Simulation summary

Compound  Symmetry  Case  Functional  Zero-frequency refractive index n(0) from HSE06 bands in the IPA  Long-wavelength birefringence in the independent-particle approximation with HSE06 bands
silicon monoselenide  P6_3mc  wavelength: 248  HSE06 with independent particles, at long wavelengths  2.42  0.540
Be4Si11H21  P-1  wavelength: 589  HSE06 with independent particles, at long wavelengths  1.93  0.390